First-principles data

crystal	space group	method	result
CoAl5(BO3)6	P-3	r2SCAN	net magnetic moment 0.00 μB per formula unit
Ca2RuN2	C2/m	r2SCAN	magnetic moment 0.00 μB/formula unit